Q: What does DFT-HSE06 give for tetragonal ZnSiN₂ (I4̄2d)?
A: The calculated smallest direct gap is 4.76 eV and the calculated E_g (with SOC) is 4.58 eV.